Calculated properties

[r2SCAN+rVV10] Pt (111) grown on MgWO4 (110), coincidence cell 3: shortest distance across = 2.07 Å, interface dipole = 0.617 eV
[r2SCAN+rVV10] Sb (0001) grown on MgI2 (0001): shortest distance across = 4.17 Å, interface dipole = 0.290 eV
[r2SCAN+rVV10] Mg (10-10) grown on PtGe2 (101), coincidence cell 2: shortest distance across = 2.55 Å
[r2SCAN+rVV10] Ba2In2O5 (100) grown on MgO (100): shortest distance across = 1.97 Å
[r2SCAN+rVV10] TiN (100) grown on Bi2Se3 (0001): shortest distance across = 2.88 Å, interface dipole = -1.68 eV
[r2SCAN+rVV10] IrO2 (110) grown on LaOF (001): shortest distance across = 2.02 Å, interface dipole = 0.54 eV
[r2SCAN+rVV10] RuO2 (101) grown on GaF3 (11-20): shortest distance across = 1.92 Å, interface dipole = -2.70 eV
[r2SCAN+rVV10] Pt2Si (101) grown on Ge (111): shortest distance across = 2.42 Å
[r2SCAN+rVV10] TaB (010) grown on HgCdTe2 (001) [zincblende (100)]: shortest distance across = 2.79 Å, interface dipole = 0.00 eV
[r2SCAN+rVV10] HfSiS (001) grown on InP (110): shortest distance across = 3.28 Å, interface dipole = 0.0402 eV
[r2SCAN+rVV10] TaO2 (101) grown on ScPtSb (110): shortest distance across = 2.04 Å, interface dipole = 0.26 eV
[r2SCAN+rVV10] TiC (100) grown on SiSe2 (010): shortest distance across = 2.98 Å, interface dipole = 0.548 eV